DFT results

Compound & Functional & Volume of the conventional unit cell [Å³] & Number of atoms in the cell \\
\hline
orthorhombic PdSi & PBEsol & 116.3 & 8 \\